Calculated properties

B4P3Bi (I-42m) by PBEsol (remark: doubtful) → static ε_r 12
AgGeBO4 (I-4) by r²SCAN → static ε_r 7